Calculated properties

[r²SCAN+rVV10] C10H10Cl4I2N2O2U (C2/m): occupation n_2p per N atom = 3.4, normalized first moment of the occupied N 2p projected density of states about the VBM = -6.88 eV, occupation n_1s per H atom = 0.6, normalized first moment of the occupied H 1s projected density of states about the VBM = -6.32 eV, occupation n_6d per U atom = 1.8, normalized first moment of the occupied U 6d projected density of states about the VBM = -2.90 eV
[r2SCAN] ScPdPtAu (#119): occupation n_5d per Au atom = 9.6, DOS-weighted average of E − E_F over occupied Au 5d states = -4.77 eV
[r2SCAN] Ba₂NiPt₆P (#166): occupation n_5p per Ba atom = 6.0, DOS-weighted average of E − E_F over occupied Ba 5p states = -13.31 eV, occupation n_3d per Ni atom = 8.7, DOS-weighted average of E − E_F over occupied Ni 3d states = -1.84 eV, occupation n_5d per Pt atom = 9.1, DOS-weighted average of E − E_F over occupied Pt 5d states = -3.14 eV
[r2SCAN] PdAuSb (#107): occupation n_4d per Pd atom = 9.4, DOS-weighted average of E − E_F over occupied Pd 4d states = -2.91 eV, occupation n_5d per Au atom = 9.7, DOS-weighted average of E − E_F over occupied Au 5d states = -4.74 eV, occupation n_5s per Sb atom = 1.8, DOS-weighted average of E − E_F over occupied Sb 5s states = -9.41 eV
[r2SCAN] VRhAl₂ (#123): occupation n_3d per V atom = 4.0, DOS-weighted average of E − E_F over occupied V 3d states = -1.72 eV, occupation n_4d per Rh atom = 8.5, DOS-weighted average of E − E_F over occupied Rh 4d states = -3.50 eV, occupation n_3p per Al atom = 2.2, DOS-weighted average of E − E_F over occupied Al 3p states = -4.07 eV
[r²SCAN+rVV10] MnScInTe₃ (#62): occupation n_3d per Mn atom = 5.4, normalized first moment of the occupied Mn 3d projected density of states about the VBM = -3.52 eV, occupation n_3d per Sc atom = 1.7, normalized first moment of the occupied Sc 3d projected density of states about the VBM = -2.32 eV, occupation n_5s per In atom = 1.9, normalized first moment of the occupied In 5s projected density of states about the VBM = -3.52 eV
[r²SCAN+U] La₃CeCu₂O₈ (#99): occupation n_5d per La atom = 1.2, DOS-weighted average of E − E_F over occupied La 5d states = -3.80 eV, occupation n_4f per La atom = 0.2, DOS-weighted average of E − E_F over occupied La 4f states = -2.78 eV, occupation n_5d per Ce atom = 1.4, DOS-weighted average of E − E_F over occupied Ce 5d states = -4.32 eV
[r2SCAN] Ba₂Zn₆In (#164): occupation n_5p per Ba atom = 6.0, DOS-weighted average of E − E_F over occupied Ba 5p states = -13.72 eV, occupation n_3d per Zn atom = 10, DOS-weighted average of E − E_F over occupied Zn 3d states = -7.40 eV, occupation n_5s per In atom = 1.6, DOS-weighted average of E − E_F over occupied In 5s states = -5.26 eV
[r2SCAN] Cr₂Ni₃Pt₄ (#12): occupation n_3d per Cr atom = 5.0, DOS-weighted average of E − E_F over occupied Cr 3d states = -2.18 eV, occupation n_3d per Ni atom = 8.8, DOS-weighted average of E − E_F over occupied Ni 3d states = -1.75 eV, occupation n_5d per Pt atom = 8.9, DOS-weighted average of E − E_F over occupied Pt 5d states = -3.90 eV
[r2SCAN] Sr₂Ag₄Zn₃Al (#115): occupation n_4d per Ag atom = 9.9, DOS-weighted average of E − E_F over occupied Ag 4d states = -5.23 eV, occupation n_3d per Zn atom = 10, DOS-weighted average of E − E_F over occupied Zn 3d states = -7.52 eV, occupation n_3p per Al atom = 3.0, DOS-weighted average of E − E_F over occupied Al 3p states = -2.31 eV
[r2SCAN] Zr₃Pt₃ZnAl₂ (#38): occupation n_3p per Al atom = 2.4, DOS-weighted average of E − E_F over occupied Al 3p states = -3.26 eV
[r2SCAN] Rh₄SiP (#166): occupation n_4d per Rh atom = 8.3, DOS-weighted average of E − E_F over occupied Rh 4d states = -2.74 eV, occupation n_3p per Si atom = 2.6, DOS-weighted average of E − E_F over occupied Si 3p states = -4.27 eV, occupation n_3p per P atom = 3.3, DOS-weighted average of E − E_F over occupied P 3p states = -5.64 eV
[r²SCAN+rVV10] RbTlAl₂Cl₈ (#148): occupation n_4p per Rb atom = 6.0, normalized first moment of the occupied Rb 4p projected density of states about the VBM = -8.58 eV, occupation n_6s per Tl atom = 2.0, normalized first moment of the occupied Tl 6s projected density of states about the VBM = -2.43 eV, occupation n_6p per Tl atom = 0.6, occupation n_3p per Al atom = 1.5
[r2SCAN] CsBaRhF₆ (#216): occupation n_5p per Cs atom = 5.9, normalized first moment of the occupied Cs 5p projected density of states about the VBM = -6.15 eV, occupation n_5p per Ba atom = 6.0, normalized first moment of the occupied Ba 5p projected density of states about the VBM = -11.94 eV, occupation n_4d per Rh atom = 7.1, normalized first moment of the occupied Rh 4d projected density of states about the VBM = -1.87 eV
[r2SCAN] HfNbCN (#160): occupation n_2p per N atom = 4.1, DOS-weighted average of E − E_F over occupied N 2p states = -5.37 eV
[r2SCAN] La₂Pd₃PtZn₄ (#115): occupation n_5d per Pt atom = 9.2, DOS-weighted average of E − E_F over occupied Pt 5d states = -3.33 eV, occupation n_3d per Zn atom = 10, DOS-weighted average of E − E_F over occupied Zn 3d states = -7.37 eV